DFT results

thallium yttrium copper sulfide (Tl2YCuS3) [R3m], element: Cu by PET-OMAD, harmonic (on a structure that the potential relaxed and DFT didn't) -> ratio of the lowest phonon gap's upper edge to its lower (1 if there is no gap) by a learned potential 1.09, zero-point energy by a learned potential 26.1 meV per atom, vibrational entropy at 298 K by a learned potential 293.3 J/(mol K), harmonic heat capacity at 298 K by a learned potential 165.9 J/(mol K), mean frequency of Cu's vibrations by a learned potential 118 cm⁻¹, root-mean-square displacement of Cu along one axis at 298 K by a learned potential 0.128 Å